According to PBE, Pr<sub>2</sub>Mn<sub>5</sub>Si<sub>4</sub> (Fmmm) has a cell volume V (44 atoms) of 726.0 Å³.
At the PET-OMAD-S (machine-learned potential) level, stannite-type copper zinc germanium selenide shows a cell volume V of 342.1 Å³ and a number of atoms in the cell of 16.